Q: What does r2SCAN meta-GGA give for Ti4CuGa5 (space group P4/m)?
A: The stiffness coefficient c16 is -1.8 GPa.

Q: What does r2SCAN meta-GGA give for LiMgPdSn-type TiFeCoAl?
A: The stiffness coefficient c11 is 405 GPa, the stiffness coefficient c12 is 108 GPa and the stiffness coefficient c44 is 150 GPa.

Task: estimate the r2SCAN meta-GGA result for Eu3Ge5 (space group Cmcm).
Answer: stiffness coefficient c44 34.6 GPa, stiffness coefficient c55 36.9 GPa and stiffness coefficient c66 37.9 GPa

Task: estimate the r2SCAN+rVV10 result for C14H18O10S2 (space group P-1).
Answer: stiffness coefficient c45 -0.7 GPa, stiffness coefficient c46 -3.0 GPa and stiffness coefficient c56 -1.3 GPa